Computed values

- GaTb3Te2 (C2/m), temperature: 300: Boltzmann equation in the hybrid HSE06 HSE06-BTE average phonon linewidth normalized by frequency at 300 K 0.66 %, fractional contribution of the wave-like channel to κph at T = 300 K (BTE, HSE06 force constants) 3.50 %